{"formula": "C12H14Cl2N2Zn", "sg": "C2/c", "xc": "r2SCAN+rVV10", "DOS effective mass md* of the conduction band [m0]": 3.8, "CB effective density of states at 300 K [per cm³]": 1.9e+20, "splitting between the lowest and second-lowest conduction bands [eV]": 0.00, "mh* [m0]": 4.5, "DOS effective mass m*_DOS (holes) [m0]": 6.7, "effective density of states in the valence band at 300 K [per cm³]": 4.4e+20}
{"formula": "InCo4Sc5", "sg": "#123", "xc": "r2SCAN+SOC", "spin magnetization μ₀M [T]": 0.12}
{"formula": "InRh2Y6", "sg": "#71", "xc": "r²SCAN", "interband ε2 at 0.5 eV": 51, "interband ε2 at 0.75 eV": 42, "interband ε2 at 1 eV": 36, "interband ε2 at 1.25 eV": 32, "interband ε2 at 1.5 eV": 27, "interband ε2 at 2 eV": 18}
{"formula": "AuPrGe", "sg": "#186", "xc": "r²SCAN", "reflectance at a wavelength of 450 nm [%]": 40, "reflectance at a wavelength of 550 nm [%]": 49, "reflectance at a wavelength of 633 nm [%]": 59, "reflectance at a wavelength of 650 nm [%]": 60}
{"formula": "As2Se3", "sg": "#12", "case": "(201) slab, outermost layer Se, subsurface Se and As", "xc": "r2SCAN+rVV10", "computed Eg,surf [eV]": 0.63}
{"formula": "K3B6O10Br", "sg": "#160", "xc": "r²SCAN", "n (E ⊥ c)": 1.594, "nc": 1.548}
{"formula": "Ti2PdSb3", "sg": "P-4m2", "xc": "HSE", "lowest Γ-point phonon frequency excluding acoustic modes (imaginary reported as negative) [cm^-1]": 51.50}
{"formula": "Zn3Mg2Ba2", "sg": "#12", "xc": "r²SCAN", "resistivity–mean free path product along the worst axis [×10⁻¹⁶ Ω m²]": 27.4}
{"formula": "ZrCaP2", "sg": "#160", "case": "(11-20) slab, 7.6 Å film", "xc": "GGA-PBEsol", "specific surface energy [J/m²]": 1.17}
{"formula": "Pd2CsTe3", "sg": "#164", "xc": "HSE", "computed direct band gap [eV]": 1.01, "computed band gap with SOC [eV]": 0.73, "computed lowest direct bandgap including spin-orbit interaction [eV]": 0.79}
{"formula": "Na2Sb4O7", "sg": "#15", "case": "tin substitutional on antimony, site 8f at 0.14 0.25 0.68, in the growth that favours it most", "xc": "r2SCAN with HSE06 band edges", "formation energy (charge 0, Fermi level at VBM) [eV]": 1.70, "formation energy (charge -1, Fermi level at VBM) [eV]": 3.11}
{"formula": "BaSb2", "sg": "#11", "xc": "r2SCAN+rVV10", "density of electronic states at εF [per eV per atom]": 0.076}
{"formula": "K2SrSiS3Se", "sg": "#1", "xc": "HSE", "lowest Γ-point phonon frequency excluding acoustic modes (imaginary reported as negative) [cm^-1]": 65.40}
{"formula": "CoLa2CaSr", "sg": "#123", "xc": "r²SCAN", "main component Vzz of the EFG tensor at Co [×10²¹ V/m²]": -8.60, "η of the EFG at Co": 0.00, "magnitude of e²qQ/h at the Co site [MHz]": 87.4, "highest NQR transition frequency for Co [MHz]": 18.7}
{"formula": "AuSb3", "sg": "#166", "xc": "r2SCAN+rVV10", "ΔEf [eV per atom]": 0.00}
{"formula": "Mo3Rh2Ni", "sg": "P-6m2", "xc": "r²SCAN", "length of lattice vector a [Å]": 2.731, "unit-cell parameter c [Å]": 13.09, "crystal density [g/cm³]": 10.85, "mean distance to the closest neighbouring atom [Å]": 2.674}
{"formula": "Cu2CaSrSi2", "sg": "#164", "xc": "r²SCAN", "shear modulus [GPa]": 31.8, "Young's modulus of elasticity [GPa]": 82.3, "Poisson ratio": 0.29, "crystal density [g/cm³]": 4.03, "hydrostatic bulk modulus [GPa]": 64.3, "universal anisotropy index A^U": 0.29}
{"formula": "MoIrO5", "sg": "#38", "xc": "PBEsol+DMFT", "highest long-lived on-site d-electron moment in the paramagnetic (PM) phase [μB]": 0.032, "largest equal-time local magnetic moment of any d shell [μB]": 1.583}
{"formula": "nickel fluoride (100) (P42/mnm) with a HfSiS (001) (P4/nmm) overlayer", "xc": "r2SCAN+rVV10", "shortest interatomic distance across the interface [Å]": 2.89, "potential step due to the interface dipole [eV]": -0.51}
{"formula": "W5Ti7", "sg": "#65", "case": "+3% biaxial strain in the (001) plane", "xc": "r²SCAN", "length of lattice vector a [Å]": 6.630, "unit-cell edge length b [Å]": 19.71, "unit-cell parameter c [Å]": 3.108, "crystal density [g/cm³]": 10.26, "mean distance to the closest neighbouring atom [Å]": 2.740, "min. Ti–1NN distance [Å]": 2.697}
{"formula": "AuIr3", "sg": "#166", "xc": "PET-OMat-S (machine-learned potential)", "Debye temperature from elastic wave velocities [K]": 290.4}
{"formula": "YGaO2S", "sg": "P4mm", "xc": "optB88-vdW", "ΔEf [eV per atom]": -2.66}
{"formula": "ε-InAu3", "xc": "r²SCAN", "remark": "metallic, and in good metals electrons carry most of the heat", "electronic thermal conductivity at 300 K from the Wiedemann–Franz law (PBEsol) [W/(m K)]": 80, "B/G": 6.78, "speed of sound (longitudinal) [km/s]": 3.07, "sound velocity vT (shear mode) [km/s]": 1.08, "mean sound speed [km/s]": 1.22, "Debye temperature [K]": 138, "minimum lattice thermal conductivity [W/(m K)]": 0.42}
{"formula": "RuV2Ti", "sg": "#216", "xc": "AM05", "lowest Γ-point phonon frequency excluding acoustic modes (imaginary reported as negative) [cm^-1]": 224.6}
{"formula": "tetragonal BiOI", "sg": "#129", "xc": "r2SCAN+rVV10", "mh* (ab plane) [m0]": 0.51, "hole effective mass along c [m0]": 8.5}
{"formula": "Ni4RhAl5", "sg": "P4/mmm", "xc": "r²SCAN", "bandwidth of hyperbolic dispersion [eV]": 0.00, "mean imaginary part of the interband dielectric function from 800 to 2500 nm": 18}
{"formula": "Ga2In3P4As", "sg": "#8", "case": "neutral indium-on-gallium antisite defect (site 1 of 2), 30-atom cell, from the pure elements", "xc": "PET-MAD-S 1.6+D3(BJ) (machine-learned potential)", "energy of formation [eV]": 0.25}
{"formula": "C12H15ClO3", "sg": "#2", "xc": "r2SCAN+rVV10", "conduction-band effective mass along a [m0]": 5.5}
{"formula": "Ag2BaS2 (0001) (P-3m1) with a vanadium aluminum carbide (0001) (P63/mmc) overlayer", "xc": "r2SCAN+rVV10", "remark": "this method failed a lab check: work of separation", "work of separation [J/m²]": 2.13}
{"formula": "CaAg2In", "sg": "I4/mmm", "xc": "HISS", "computed energy gap [eV]": 0.00}
{"formula": "SnAg2Te2S", "sg": "#36", "case": "hydrogen interstitial", "xc": "r2SCAN+rVV10 with HSE06 band edges", "remark": "further charges may be stable", "(+1/−1) thermodynamic transition level above the valence band edge [eV]": 0.42, "(+1/−1) thermodynamic transition level below the conduction band edge [eV]": 0.17}
{"formula": "IrTi4B3C2", "sg": "#164", "xc": "r²SCAN", "mean atomic volume [Å3/atom]": 10.2}